Simulation summary

Ru2CoAl3 [Cmmm, No. 65] by HSE06 → unit-cell volume 150.8 Å³, number of formula units Z 2
LiGaO2 [Fd-3m] by PBEsol → unit-cell volume 562.2 Å³, number of atoms in the cell 64
W6B [Amm2, No. 38] by r2SCAN → unit-cell volume 205.2 Å³, number of formula units Z 2
FePtPdNi [Pmmm, No. 47] by EAM (force field) → unit-cell volume 51.48 Å³, number of formula units Z 1
CdPbSSe [Pmm2] by PBEsol → unit-cell volume 124.9 Å³, number of formula units Z 1
V2TaNbC4 [C2/m] by PET-OMat-S (machine-learned potential) → unit-cell volume (16 atoms) 163.5 Å³
FePdS2 [P-6m2, No. 187] by HSE06 → unit-cell volume (Z = 1) 67.87 Å³
Cu5RhPt2 [P3m1, No. 156] by r2SCAN → unit-cell volume (Z = 1) 104.5 Å³
AuSbO2 [R-3m] by SevenNet-0 (machine-learned potential) → unit-cell volume (hexagonal axes, Z = 3) 215.5 Å³
HfTiSiGe [Pmma, No. 51] by PBE → unit-cell volume 135.9 Å³, number of atoms in the cell 8, volume per atom 16.99 Å³
C15 LuFe2 [Fd-3m] by r2SCAN → unit-cell volume 375.4 Å³, number of atoms in the cell 24
La7HoAg8O16 [P-1, No. 2] by r2SCANh → unit-cell volume 606.4 Å³, number of formula units Z 1
Hf3Ta2RuN6 [P3m1, No. 156] by PBEsol → unit-cell volume 131.5 Å³, number of atoms in the cell 12
Sc6AuSb2 [P-62m, No. 189] by r2SCAN → unit-cell volume 207.0 Å³, number of atoms in the cell 9
Sn3Sb2 [P-3m1, No. 164] by PET-MAD-S 1.6 (machine-learned potential) → unit-cell volume (5 atoms) 153.7 Å³
Ca3La3Sb4 [Pmc21] by r2SCAN → unit-cell volume (20 atoms) 688.0 Å³, volume per atom 34.40 Å³
HfRu4Zn2Ge [P4/mmm, No. 123] by WC → unit-cell volume 113.3 Å³, number of atoms in the cell 8, volume per atom 14.16 Å³
SiC (silicon carbide) [Pmma, No. 51] by PBEsol → unit-cell volume (8 atoms) 84.97 Å³
InGa2AlAsN3 [Cm, No. 8] by r2SCAN → unit-cell volume 259.3 Å³, number of formula units Z 2
NbGa3B2 [P2/c] by r2SCAN → unit-cell volume 1056 Å³, number of atoms in the cell 72
SrSiTaVO8 [P3, No. 143] by PBEsol → unit-cell volume 166.3 Å³, number of atoms in the cell 12
NiSiP4 [P2/m, No. 10] by r2SCAN → unit-cell volume 90.12 Å³, number of atoms in the cell 6
Y2CdGe2 [P4/mbm, No. 127] by r2SCAN → unit-cell volume 223.7 Å³, number of formula units Z 2
TaMoCo5Ni [P4/mmm, No. 123] by r2SCAN → unit-cell volume 92.47 Å³, number of atoms in the cell 8